TaV2C2 (tantalum vanadium carbide) (R-3m, no. 166) was studied in PBEsol+DMFT, where its electronic heat capacity coefficient equals 7.660 mJ/(mol K²).
amorphous Al52B48 oxynitride with 49% N was studied in r2SCAN+rVV10 (remark: a learned potential made the glass), where its S_vib at T = 300 K equals 1.31 k_B per atom and its zero-point energy per atom equals 114 meV/atom.
Within r2SCAN, D019 WIr3 (P6_3/mmc, no. 194) is found to have an E_hull of 0.0 meV/atom, a cohesive energy of 7.70 eV/atom, a density of states at the Fermi level of 0.50 per eV per atom, an unenhanced Sommerfeld coefficient γ of 4.68 mJ/(mol K²), a ρ of 21.86 g/cm³ and a DFT+SOC formation energy of -0.358 eV/atom.
NaVSe2 (R-3m) was studied in r2SCAN, where its entropy of lattice vibrations at 50 K equals 13.2 J/(mol K), its entropy of lattice vibrations at 100 K equals 47.2 J/(mol K), its entropy of lattice vibrations at 200 K equals 102.8 J/(mol K), its entropy of lattice vibrations at 298 K equals 140.0 J/(mol K), its entropy of lattice vibrations at 600 K equals 208.0 J/(mol K) and its entropy of lattice vibrations at 1000 K equals 258.4 J/(mol K).
MgWFe4 (F-43m) was studied in r2SCAN, where its E_hull equals 199 meV/atom, its cohesive energy equals 4.52 eV/atom, its density of states at the Fermi level equals 0.51 per eV per atom, its unenhanced Sommerfeld coefficient γ equals 7.26 mJ/(mol K²), its ρ equals 9.15 g/cm³ and its DFT+SOC formation energy equals 0.204 eV/atom.
O3-NaScO2 (R-3m, no. 166) was studied in PET-OMAD-S (machine-learned potential), where its lowest q = 0 optical phonon frequency ν_opt (minus sign if imaginary) equals 162.9 1/cm, its directionally averaged linear coefficient of thermal expansion (CTE) at 300 K equals 13.84 ppm/°C, its α⊥c(300 K) equals 11.76 ppm/°C, its linear thermal expansivity along c at 300 K equals 18.00 ppm/°C, its Grüneisen constant γ at 300 K equals 1.448 and its molar heat capacity at constant pressure and 300 K equals 82.32 J/(mol K).
Within PBEsol+DMFT, NiTaP2 (nickel tantalum phosphide) (P6_3/mmc, no. 194) is found to have an electronic heat capacity coefficient of 4.028 mJ/(mol K²).
Within PBEsol+DMFT, epsilon-titanium(II) oxide (TiO) ((0001)-plane biaxial strain: -0.75%) is found to have an electronic heat capacity coefficient of 0.470 mJ/(mol K²).
BaAg2O2 (I41/amd) was studied in r2SCAN, where its entropy of lattice vibrations at 50 K equals 33.5 J/(mol K), its entropy of lattice vibrations at 100 K equals 79.0 J/(mol K), its entropy of lattice vibrations at 200 K equals 141.5 J/(mol K), its entropy of lattice vibrations at 298 K equals 184.0 J/(mol K), its entropy of lattice vibrations at 600 K equals 266.0 J/(mol K) and its entropy of lattice vibrations at 1000 K equals 328.5 J/(mol K).
intermetallic Y2Pd3CuGa4 (P-4m2, no. 115) was studied in r2SCAN, where its E_hull equals 36 meV/atom, its cohesive energy equals 4.31 eV/atom, its density of states at the Fermi level equals 0.59 per eV per atom, its unenhanced Sommerfeld coefficient γ equals 13.9 mJ/(mol K²) and its ρ equals 7.72 g/cm³.
Within PBEsol+DMFT, intermetallic NbPd4 (I4/m, no. 87) is found to have an electronic heat capacity coefficient of 7.605 mJ/(mol K²).
YAlSi2 (P-3m1) was studied in r2SCAN, where its E_hull equals 13 meV/atom, its cohesive energy equals 4.75 eV/atom, its density of states at the Fermi level equals 0.26 per eV per atom, its unenhanced Sommerfeld coefficient γ equals 2.48 mJ/(mol K²) and its ρ equals 3.63 g/cm³.
Within r2SCAN, Mg4In4Ga (I4/mmm) is found to have an E_hull of 70 meV/atom, a cohesive energy of 2.21 eV/atom, a density of states at the Fermi level of 0.34 per eV per atom, an unenhanced Sommerfeld coefficient γ of 7.11 mJ/(mol K²) and a ρ of 5.11 g/cm³.
Within r2SCAN, Zr2TiCu (P4/mmm) is found to have a lowest q = 0 optical phonon frequency ν_opt (minus sign if imaginary) of 112.4 1/cm, a directionally averaged linear coefficient of thermal expansion (CTE) at 300 K of 9.070 ppm/°C, a Grüneisen constant γ at 300 K of 1.422, a molar heat capacity at constant pressure and 300 K of 98.88 J/(mol K) and a third-law entropy at 298.15 K of 147.12 J/(mol K).
amorphous SiO2-Al2O3-P2O5 (molar ratio 62.1:22.1:15.9) was studied in r2SCAN+rVV10 (remark: a learned potential made the glass), where its S_vib at T = 300 K equals 1.72 k_B per atom and its zero-point energy per atom equals 102 meV/atom.
intermetallic SrCaMg2Ni (P4/mmm, no. 123) was studied in r2SCAN, where its E_hull equals 102 meV/atom, its cohesive energy equals 2.40 eV/atom, its density of states at the Fermi level equals 0.57 per eV per atom, its unenhanced Sommerfeld coefficient γ equals 6.70 mJ/(mol K²) and its ρ equals 2.81 g/cm³.